BaNiPdAs2 in I-4m2, tetragonal | r2SCAN | interband ε2 (3 eV): 6.6 | interband ε2 (5 eV): 7.2